DFT results

Ca2GaSn [Amm2, #38]
functional: DFT (PBEsol)
ΔEf: -0.62 eV per atom

Ba4Mn4Sn3Ge [I4mm, #107]
functional: DFT (PBEsol)
remark: not the ground state
density: 5.950 g/cm^3
avg. NN distance rNN: 2.883 Å
unit-cell edge length a: 6.628 Å
unit-cell parameter c: 15.22 Å
average first-shell bond length around the Ba site: 3.648 Å

La2PtPdP2 [P-6m2]
functional: r2SCAN meta-GGA
mean atomic volume: 21.2 Å3/atom

Ga3InNAs3 [Pmm2, #25]
functional: HSE06 hybrid DFT
mean atomic volume: 20.7 Å3/atom

Pt2SnVSe6 [P-1]
functional: r2SCAN+rVV10
remark: the magnetic order is undecided
site magnetic moment (max.): 1.84 μ_B
saturation magnetization: 0.11 T
abs((N_↑ − N_↓)/(N_↑ + N_↓)) at EF: 26 %
energy change from FM to the most stable non-FM ordering: 3 meV per magnetic atom

Ti6FeRh [I4/mmm, #139]
functional: r2SCAN meta-GGA
imaginary part of the interband dielectric function at 3 eV: 19
imaginary part of the interband dielectric function at 5 eV: 7.6

C5H18CeClO10 [P-1, #2]
functional: r2SCAN+rVV10
E_hull: 47 meV atom⁻¹
crystal binding energy relative to isolated atoms: 4.36 eV per atom
density: 2.20 g/cm^3

Cr3N2 [R-3m, #166], -2.4% strain applied along the [1-100] axis
functional: DFT (PBEsol)
mean atomic volume: 8.5 Å3/atom